Calculated properties

- CrSbF10 in P21/c, #14: r²SCAN+U+rVV10 electron density of states mass 19 m_e, effective density of conduction states at 300 K 2e+21 per cm³, distance to the next conduction band of its spin 0.00 eV, distance to the conduction bottom of the other spin 0.89 eV, hole mass 39 m_e, hole density of states mass 13 m_e
- yttrium cobaltite in Pnma, #62, vacancy on the Co sublattice: r²SCAN with HSE06 band edges (remark: further charges may be stable) unpaired electrons (charge -1) 0.00, unpaired electrons (charge -2) 1, unpaired electrons (charge -3) 0.00